According to r2SCAN, CrAu14Sn (Amm2) has a magnetic moment of 0.00 Bohr magnetons per atom.
According to r2SCAN, hexagonal Zr4AlC2Sb (P-6m2) has a compression modulus of 134 GPa.
According to r2SCAN, Ba2CdGa7 (P-4m2) has a free-carrier plasma energy without interband screening of 3.93 eV, a minimum unscreened plasma energy over polarizations of 2.68 eV, a position of the lowest plasmon resonance of 11.60 eV, a quasi-static Q_LSPR (−ε1/ε2) at 633 nm of 0.05, a solar absorptivity of the opaque material of 39 % and a VLT (10 nm film) of 19 %.
According to r²SCAN+rVV10, amorphous Si0.68Ca0.32O1.16N0.347 (remark: a learned potential made the glass) has a harmonic cV at 100 K of 0.263 kJ/(kg K), a harmonic cV at 150 K of 0.414 kJ/(kg K), a harmonic cV at 200 K of 0.537 kJ/(kg K), a harmonic cV at 250 K of 0.637 kJ/(kg K), a harmonic cV at 300 K of 0.719 kJ/(kg K) and a harmonic cV at 400 K of 0.840 kJ/(kg K).
At the r2SCAN level, Hf3SiN2 (P63/mmc) shows a density of 11.99 g/cc, a formation energy with respect to competing phases of 149 meV per atom, a cohesive energy Ec of 6.97 eV/atom and a density of states at the Fermi level of 0.27 per eV per atom.
At the HSE06 level, tetragonal Mn-Co-Al compound MnCo2Al3 (P4/mmm) (remark: doubtful: the cell isn't fully relaxed) shows an E_f of -0.36 eV/atom.
According to HSE06 + SOC, MgS0.8125Se0.1875/Ge on Ge(110) (remark: this method failed a lab check: barrier for electrons) has a ΔEc (Ge relative to MgS0.8125Se0.1875) of -0.444 eV.
According to r²SCAN+rVV10, cubic Ba4AuSe3 (barium gold selenide) (Pm-3m) has a DOS at EF of 0.33 per eV per atom.
According to r²SCAN shifted to the HSE06 gap, orthorhombic La2CuTiSe5 (lanthanum copper titanium selenide) (Cmc2_1) has a calculated absorption edge offset above Eg of 0.21 eV, a direct absorption edge (α = 10 μm⁻¹) of 1.97 eV, a 589 nm absorption coefficient due to k-conserving transitions of 19 per μm and an ideal solar conversion efficiency of a 0.5 micron thick PV cell without phonon-assisted absorption of 27.2 %.
According to HSE06, the (001) surface of ScAgSe2 (P212121) (13.1 Å film) has a surface ionisation energy of 6.39 eV.
According to r²SCAN + SOC, p-type conduction in monoclinic CaB2S3O13 (P2_1/m) (remark: The holes are so heavy that they may hop rather than move in bands, which the calculation assumes) has a thermopower S with 1e+18 carriers/cm³ at 900 K of 853 uV/K, a thermopower S with 1e+19 carriers/cm³ at 900 K of 655 uV/K, a thermopower S with 1e+20 carriers/cm³ at 900 K of 456 uV/K and a thermopower S with 1e+21 carriers/cm³ at 900 K of 259 uV/K.
At the r2SCAN level, pyrochlore Y2Hf2O7 (Fd-3m) shows an electron–LO-phonon coupling constant αe of 2.56, an electron polaron binding energy of 177 meV, an electron polaron effective mass of 1.2 m_0 and a mean LO phonon frequency ωLO of 67 meV.
At the HSE06+D3(BJ) level, rhombohedral COTe (R3m) shows a compression modulus of 7 GPa.
At the HSE06+D3 level, monoclinic C9H10As2 (P2_1) (remark: doubtful) shows an electron band mass of 3.02 m_0.
At the PBEsol+DMFT level, rhombohedral CdMn3Se2Te2 (R3m) (at 1 GPa) (remark: not the ground state) shows a max. long-lived d moment (PM state) of 4.445 Bohr magnetons and a max. instantaneous d moment of 4.492 Bohr magnetons.
At the r2SCAN level, trigonal Ba3BiSb2O9 (P-3m1) shows a 5p orbital population per Ba atom (occupied states) of 5.9, an occupied Ba 5p band centre relative to EF of -13.88 eV, a 6s orbital population per Bi atom (occupied states) of 1.7, an occupied Bi 6s band centre relative to EF of -9.84 eV, a 6p orbital population per Bi atom (occupied states) of 1.2 and an occupied Bi 6p band centre relative to EF of -6.56 eV.
At the r²SCAN+U level, triclinic CrSn(BO3)2 (P-1) shows a calculated bandgap of 1.57 eV.
According to r²SCAN+U, fresnoite-type Cs2V3O8 has a magnetic moment of 0.08 Bohr magnetons per atom.
According to r²SCAN+rVV10, rhombohedral Mo3S3I (R-3) has an E_f of -0.74 eV/atom.
According to HSE06, tetragonal Mn-Cu-Zn compound MnCuZn6 (P4/mmm) (+2% biaxial strain in the (001) plane) has a V/N of 14.5 Å3/atom.
At the r2SCAN level, orthorhombic Ca-Ni-Ga compound Ca2Ni9Ga (Cmmm) (remark: metallic, and in good metals electrons carry most of the heat) shows a bulk-to-shear modulus ratio of 2.02, a P-wave velocity VP of 5.73 km s⁻¹, a transverse sound velocity of 3.13 km s⁻¹, an average sound speed v_avg of 3.49 km s⁻¹, a Debye temperature of 435 K and a κL,min of 1.2 W m-1 K-1.
At the r2SCAN level, Sc3ZrSi8 (Pmm2) shows a ρ × λ (worst axis) of 41.9 ×10⁻¹⁶ Ω m².
According to r2SCAN, the Gd/InP (001) interface has an interface energy per unit area of -3.40 J/m².
According to r²SCAN+U+rVV10, Tl2MnBr2Cl2 (C2/m) has an average Tl Bader charge of 0.72 e, an average Mn Bader charge of 1.40 e, an average Br Bader charge of -0.70 e and an average Cl Bader charge of -0.72 e.
According to PBE0, the B_{Si}-H_{i} associate in α-quartz SiO2 (remark: B_Si–H_i(-2) is lower with its parts further apart; the host may rearrange around B_Si–H_i(-2)) has an E_bind (B_{Si}^1- + H_{i}^1- -> (B_{Si}-H_{i})^2-, isolated defects minus complex) of -1.22 eV.
According to r2SCAN, monoclinic In5Se (indium selenide) (C2/m) has a V/N of 27.6 Å3/atom.
At the PBEsol level, trigonal Zn3S2Te (P3m1) (-0.5% biaxial strain in the (0001) plane) shows a V/N of 21.8 Å3/atom.
According to r²SCAN+rVV10, triclinic C16H10HgN4O2 (P-1) has an electric field gradient Vzz at O of -13.2 ×10²¹ V/m², an oxygen electric field gradient (EFG) asymmetry parameter of 0.52, a magnitude of the O quadrupole coupling constant of 8.16 MHz and a highest nuclear quadrupole resonance frequency of oxygen of 2.34 MHz.
According to HSE06, monoclinic Si2Se2SO (C2) has a calculated bandgap of 3.63 eV.
According to r2SCAN, rhombohedral NaSeH (R3m) has a C11 of 29.3 GPa, a C12 of 21.1 GPa, a C13 of 10.6 GPa, a C33 of 36.9 GPa, a C44 of 12.9 GPa and a C14 of -2.4 GPa.
According to r²SCAN+rVV10 with HSE06 band edges, P4/mmm TiAl(110) on Pm-3m Ca3PN(110) (remark: this method failed a lab check: a barrier's change between two metals on one substrate) has a Schottky barrier Φn of 1.59 eV and a Schottky barrier Φp of 0.0323 eV.
At the r2SCAN level, orthorhombic Pt-Zn-Al compound PtZn2Al (Pmmn) shows an average Pt Bader charge of -2.13 e, an average Zn Bader charge of 0.18 e and an average Al Bader charge of 1.76 e.